Computed values

compound; symmetry; theory; volume of the conventional unit cell (Z = 1) [Å³]
MgZr4Ru5; P4/mmm; r2SCAN meta-GGA; 169.0